Calculated properties

- trigonal CuMn<sub>2</sub>O<sub>6</sub> (space group P-31m, No. 162), (10-12)-oriented surface: r2SCAN surface formation energy 0.75 J/m²
- Zr segregated on the Ti site at the C49-TiSi<sub>2</sub>(010)/Si(001) contact interface, 1.69×10¹⁴ cm⁻²: HSE06 (remark: an idealized interface; the same calculation in r2SCAN failed its lab check) change in the conduction-band Schottky barrier with dopant segregation (doped − undoped) 0.01 eV
- orthorhombic RhF<sub>6</sub>: r2SCAN+rVV10 net magnetic moment μ 0.00 μB/atom
- rhombohedral Mn<sub>2</sub>Co<sub>2</sub>Si (space group R-3m, No. 166), (01-15)-oriented surface: r2SCAN WF 4.70 eV
- tetragonal EuInN (space group P4/nmm, No. 129): r2SCAN Eu 5d electron count per atom (filled states) 1.3, barycentre of the filled part of the Eu 5d band referenced to the Fermi energy -2.88 eV, Eu 4f electron count per atom (filled states) 6.7, barycentre of the filled part of the Eu 4f band referenced to the Fermi energy -0.34 eV, In 5s electron count per atom (filled states) 1.0, barycentre of the filled part of the In 5s band referenced to the Fermi energy -5.76 eV
- rhombohedral Ge<sub>3</sub>C (space group R-3m, No. 166), +2.4% (0001) biaxial strain, out-of-plane dimension fixed: r2SCAN lowest zone-centre optic mode frequency (negative when imaginary) 58.53 cm^-1
- Rb2HgTeS (space group P21/m): r2SCAN+rVV10 Pugh's ratio B/G 2.46, longitudinal sound velocity 2.29 km/s, shear wave velocity 1.18 km/s, mean acoustic wave velocity 1.32 km/s, Debye temperature θ<sub>D</sub> 117 K, κ<sub>ph</sub>,min 0.23 W/m·K
- NiCu3 (space group Pm-3m), (100) surface, ending in 2 Cu over NiCu: r2SCAN WF 4.65 eV
- tetragonal dinickel boride (211)/fcc copper (100): r2SCAN+rVV10 separation work 3.59 J/m², smallest cross-interface atomic separation 2.04 Å, contact potential difference Φ(film) − Φ(substrate) 0.651 eV
- orthorhombic Mn<sub>3</sub>Pd<sub>2</sub>Pt<sub>3</sub> (space group Cmmm, No. 65): r2SCAN Pd-site V<sub>zz</sub> 2.73 ×10²¹ V/m², (V<sub>xx</sub> − V<sub>yy</sub>)/V<sub>zz</sub> at the Pd site 0.92, Pd quadrupolar coupling magnitude 43.5 MHz, Pd NQR frequency ν<sub>NQR</sub> (highest line) 11.7 MHz
- orthorhombic Sc<sub>2</sub>Ni<sub>4</sub>Ga<sub>3</sub> (space group Cmce, No. 64): r2SCAN formation energy -0.56 eV atom⁻¹
- monoclinic Zr<sub>2</sub>Sn<sub>3</sub>S<sub>7</sub>Se<sub>3</sub> (space group Cm, No. 8): rVV10 volume per atom 24.6 Å³/atom
- tetragonal Ni<sub>12</sub>CuGe<sub>3</sub> (space group P4/mmm, No. 123): r2SCAN site-resolved magnetic moment (Cu) 0.04 Bohr magnetons
- orthorhombic Ga<sub>3</sub>AlSb<sub>4</sub> (space group Amm2, No. 38): r2SCAN (remark: without LO-TO splitting) top zone-centre optical mode 324 cm^-1
- monoclinic BaZn<sub>2</sub> (space group C2/m, No. 12): r2SCAN density of states at the Fermi energy 0.47 per eV per atom
- GaSbP (P content 37.8%) (space group F-43m, No. 216), statistically disordered mixed crystal: r2SCAN+rVV10 mean nearest-neighbor Ga–Sb bond distance 2.62 Å, mean nearest-neighbor Ga–P bond distance 2.41 Å
- WCr, (001) slab, around 12 Å in thickness: PBEsol DOS within ~0.2 eV of E<sub>F</sub> 1.026 states/eV per atom
- ramsdellite MnO<sub>2</sub>: r2SCAN+U effective mass of electrons 3.10 m_e
- triclinic C<sub>23</sub>H<sub>14</sub>O (space group P-1, No. 2): r2SCAN+rVV10 shifted to the HSE06 gap long-wavelength refractive index 2.07, electronic contribution to the dielectric constant 4.27, index of refraction n for 589 nm light 2.34, birefringence Δn at long wavelengths 0.740, birefringence at a wavelength of 589 nm 1.221, photon energy at which the direct absorption coefficient reaches 1 μm⁻¹ 2.52 eV
- monoclinic K<sub>2</sub>Tl<sub>3</sub>GaI<sub>6</sub> (space group C2/m, No. 12): r2SCAN+rVV10 NN Ga–I separation 3.30 Å, NN K–I separation 3.44 Å, NN Tl–I separation 3.46 Å
- Mo3PtB4 (space group Pmmm), +1% uniaxial strain along [100]: optB88-vdW DOS within ~0.2 eV of E<sub>F</sub> 0.491 states/eV per atom
- hexagonal Hf<sub>5</sub>Sn<sub>3</sub>Ge (space group P6<sub>3</sub>/mcm, No. 193): r2SCAN Bader volume averaged over Hf sites 16.4 Å^3, Bader volume averaged over Sn sites 27.6 Å^3, Bader volume averaged over Ge sites 21.2 Å^3
- NbBO4 (space group I41/amd): r2SCAN hole effective mass in the ab plane 1.6 m_e, hole eff. mass (c direction) 4.3 m_e
- orthorhombic Ag<sub>5</sub>In (space group Amm2, No. 38): r2SCAN Fermi-level DOS projected onto Ag 4d orbitals (per eV per Ag atom) 0.036, Fermi-level DOS projected onto In 5s orbitals (per eV per In atom) 0.096, Fermi-level DOS projected onto In 5p orbitals (per eV per In atom) 0.38